Simulation summary

C15H14AuCl2NS2 in C2/c | r²SCAN+rVV10 | magnitude of the S quadrupole coupling constant: 32.3 MHz | highest NQR transition frequency for S: 16.8 MHz | EFG V_zz (Cl): 24.1 ×10²¹ V/m² | electric field gradient asymmetry η at the chlorine nucleus: 0.11 | magnitude of the Cl quadrupole coupling constant: 47.7 MHz | highest NQR transition frequency for Cl: 23.9 MHz